Calculated properties

[DFT-r2SCAN] YRu2As2 (space group I4/mmm): formation energy relative to the convex hull = 75 meV per atom, E_coh per atom = 5.28 eV atom⁻¹, electronic DOS g(EF) = 0.41 per eV per atom, band-structure Sommerfeld coefficient γ_band = 4.80 mJ/(mol K²), D_calc = 8.39 g cm⁻³
[r2SCAN+U] In2MnO8Sb (space group #65): formation energy relative to the convex hull = 147 meV per atom, electronic DOS g(EF) = 0.17 per eV per atom, band-structure Sommerfeld coefficient γ_band = 4.9 mJ/(mol K²), D_calc = 6.27 g cm⁻³, formation energy E_f calculated with spin–orbit coupling (SOC) = -1.634 eV atom⁻¹